crystal; symmetry; functional; remark; result
Hf4RuRh3; I4/mmm; PBEsol; -; cell volume V (16 atoms) 268.6 Å³
Ba1 Na4 Se6 Si2; C2; r2SCAN+rVV10; -; "unit cell volume 675.7 Å³; number of atoms in the cell 26"
Ca1 Mg5 Rh6; Immm; r2SCAN; -; unit cell volume (24 atoms) 372.2 Å³
Cl3 Tl1 Zn1; P6₃/mmc; r2SCAN+rVV10; -; "conventional cell volume 240.2 Å³; number of atoms in the cell 10"
Pb1 Pd2 Pr2; P4/mbm; r2SCAN; -; "unit cell volume 246.7 Å³; number of formula units Z 2"
ZrPd2Sn; Fm-3m; mBEEF; -; cell volume V (Z = 4) 282.3 Å³
CsHgTe; Immm; r2SCAN; -; "cell volume 504.8 Å³; number of atoms in the cell 12"
Li1 Mn1 O6 Si2; C2/c; PBE+U; -; conventional cell volume (Z = 4) 438.0 Å³
L10 PdZn; -; PET-OMat-S (machine-learned potential); -; "unit cell volume 28.91 Å³; number of formula units Z 1; volume per atom 14.46 Å³"
Cu1 O4 Pb2 Zn1; P4/mmm; SevenNet-l3i5 (machine-learned potential); -; "volume of the conventional unit cell 129.7 Å³; number of formula units Z 1"
Ge3Si2; R3m; GFN1-xTB (tight binding); -; "unit cell volume (hexagonal axes) 699.4 Å³; number of formula units Z 6"
Cs1 F6 Hg1 Mn1 Rb1; F4̄3m; PBEsol+U; doubtful; "unit cell volume 682.3 Å³; number of atoms in the cell 40; volume per atom 17.06 Å³"
Mo3 O8 W1; Cmmm; PBE; -; "unit cell volume 269.9 Å³; number of atoms in the cell 24"
La2Ni2Sn; P4/mbm; PET-OMat-S (machine-learned potential); -; "cell volume 225.2 Å³; number of formula units Z 2"
chalcopyrite CuGaS₂; -; PBE+D3(BJ); -; "unit cell volume 297.4 Å³; number of formula units Z 4"
KCuCd3S4; Cm; r2SCAN; -; "volume of the conventional unit cell 436.0 Å³; number of formula units Z 2; volume per atom 24.22 Å³"
Ru5Al; P-6m2; PBEsol; -; "unit-cell volume 80.45 Å³; number of formula units Z 1"
Ge1 Lu2 Mg1 O6; R3; r2SCAN; -; unit cell volume (hexagonal axes, Z = 3) 332.4 Å³
Ga2 Ge1 O5; Cmcm; HSE06; -; "cell volume 341.4 Å³; number of atoms in the cell 32"
Ga4 P1 Sb3; P4̄3m; r2SCAN+D3(BJ); -; "conventional cell volume 208.6 Å³; number of formula units Z 1"
Ge2 Ta1; I4/mmm; r2SCAN; -; cell volume (6 atoms) 96.91 Å³
Ni4 Pt5; C2/m; PET-OMat-S (machine-learned potential); -; cell volume V (18 atoms) 245.6 Å³
Cd3 Mg1 Se4; C2/m; PBEsol; -; "unit cell volume 349.4 Å³; number of formula units Z 2"
Cu1 Ge1 Sr1; I4₁md; HSEsol; -; "volume of the unit cell 270.2 Å³; number of formula units Z 4; volume per atom 22.52 Å³"
Rb2 Sb2 Sn1; Ibam; LDA; -; volume of the conventional unit cell (20 atoms) 807.6 Å³
S1 Se1 Te2 W2; P3m1; rev-vdW-DF2; -; "volume of the unit cell 132.8 Å³; number of atoms in the cell 6"
Sb1 Sc1 Zr1; P4/nmm; r2SCAN+D3(BJ)+SOC; -; unit cell volume (Z = 2) 132.0 Å³
As2 Cd1 Mg2; P3m1; r2SCAN; -; unit-cell volume (5 atoms) 108.6 Å³
Li4NiSi2O7; Cc; r2SCAN+U; -; "cell volume (Z = 4) 560.0 Å³; volume per atom 10.00 Å³"
Ni1 Si2; Fm3̄m; PBE; -; "unit cell volume (Z = 4) 161.3 Å³; volume per atom 13.44 Å³"
ZnB2S4; I-4; r2SCAN; -; "cell volume 219.8 Å³; number of atoms in the cell 14"
Bi2 O6 Zn1 Zr1; Cc; r2SCAN+rVV10; -; "unit cell volume 595.2 Å³; number of formula units Z 4"